half-Heusler ZrPtSn by Boltzmann equation in r2SCAN+rVV10 → share of the lattice thermal conductivity that is tunnelling between modes at 300 K by the Boltzmann equation in r2SCAN 0.39 %, ratio of the best direction's lattice thermal conductivity to the worst's at 300 K by the Boltzmann equation in r2SCAN 1.00, lattice thermal conductivity in its worst direction at 300 K by the Boltzmann equation in r2SCAN 17.49 W/(m K), mean width of the phonons, as a share of their frequency, at 300 K by the Boltzmann equation in r2SCAN 0.35 %, mean lattice thermal conductivity in r2SCAN with dispersion forces at 300 K 17.5 W/(m K)
ZnSiAsP (No. 24) by Boltzmann equation in r2SCAN → share of the lattice thermal conductivity that is tunnelling between modes at 300 K by the Boltzmann equation in r2SCAN 0.41 %, ratio of the best direction's lattice thermal conductivity to the worst's at 300 K by the Boltzmann equation in r2SCAN 1.08, lattice thermal conductivity in its worst direction at 300 K by the Boltzmann equation in r2SCAN 19.17 W/(m K), mean width of the phonons, as a share of their frequency, at 300 K by the Boltzmann equation in r2SCAN 0.71 %, mean lattice thermal conductivity at 300 K by the Boltzmann equation in r2SCAN 20.04 W/(m K)
Sc₃BO₆ (No. 36) by Boltzmann equation in r2SCAN → share of the lattice thermal conductivity that is tunnelling between modes at 300 K by the Boltzmann equation in r2SCAN 10.66 %, mean width of the phonons, as a share of their frequency, in r2SCAN at 300 K 1.7 %, mean lattice thermal conductivity at 300 K by the Boltzmann equation in r2SCAN 5.91 W/(m K)
ordered Mg₀.₅Zn₀.₅O (No. 156) by Boltzmann equation in r2SCAN → share of the lattice thermal conductivity that is tunnelling between modes at 300 K by the Boltzmann equation in r2SCAN 0.24 %, ratio of the best direction's lattice thermal conductivity to the worst's at 300 K by the Boltzmann equation in r2SCAN 1.42, lattice thermal conductivity in its worst direction at 300 K by the Boltzmann equation in r2SCAN 36.08 W/(m K), mean width of the phonons, as a share of their frequency, at 300 K by the Boltzmann equation in r2SCAN 0.86 %, mean lattice thermal conductivity in r2SCAN at 300 K 46.24 W/(m K)
ordered W₀.₂₅Mo₀.₇₅S₂ (No. 59) by Boltzmann equation in r2SCAN+rVV10 (remark: relaxed again to a volume 8% larger than its try's) → share of the lattice thermal conductivity that is tunnelling between modes at 300 K by the Boltzmann equation in r2SCAN 0.19 %, ratio of the best direction's lattice thermal conductivity to the worst's at 300 K by the Boltzmann equation in r2SCAN 19.12, lattice thermal conductivity in r2SCAN with dispersion forces at 300 K in the worst direction 3.65 W/(m K), mean width of the phonons, as a share of their frequency, in r2SCAN with dispersion forces at 300 K 0.2 %, mean lattice thermal conductivity at 300 K by the Boltzmann equation in r2SCAN 46.72 W/(m K)
Mg3ZnTe4 (P-43m) by Boltzmann equation in r2SCAN+rVV10 → share of the lattice thermal conductivity that is tunnelling between modes at 300 K by the Boltzmann equation in r2SCAN 1.48 %, ratio of the best direction's lattice thermal conductivity to the worst's at 300 K by the Boltzmann equation in r2SCAN 1.00, lattice thermal conductivity in its worst direction at 300 K by the Boltzmann equation in r2SCAN 11.02 W/(m K), mean width of the phonons, as a share of their frequency, at 300 K by the Boltzmann equation in r2SCAN 0.98 %, mean lattice thermal conductivity at 300 K by the Boltzmann equation in r2SCAN 11.02 W/(m K)
chalcopyrite zinc silicon arsenide by Boltzmann equation in r2SCAN+rVV10 → share of the lattice thermal conductivity that is tunnelling between modes at 300 K by the Boltzmann equation in r2SCAN 0.71 %, ratio of the best direction's lattice thermal conductivity to the worst's at 300 K by the Boltzmann equation in r2SCAN 1.10, lattice thermal conductivity in its worst direction at 300 K by the Boltzmann equation in r2SCAN 21.30 W/(m K), mean width of the phonons, as a share of their frequency, at 300 K by the Boltzmann equation in r2SCAN 0.44 %, mean lattice thermal conductivity at 300 K by the Boltzmann equation in r2SCAN 22.78 W/(m K); vs lab value: thermal conductivity 14 W/(m K) (298 K)
Ca4HoO(BO3)3 (Cm) by Boltzmann equation in r2SCAN → share of the lattice thermal conductivity that is tunnelling between modes at 300 K by the Boltzmann equation in r2SCAN 34.00 %, ratio of the lattice thermal conductivity in r2SCAN at 300 K in the best direction to that in the worst 1.4, lattice thermal conductivity in r2SCAN at 300 K in the worst direction 1.44 W/(m K), mean width of the phonons, as a share of their frequency, in r2SCAN at 300 K 5.7 %, mean lattice thermal conductivity at 300 K by the Boltzmann equation in r2SCAN 1.66 W/(m K)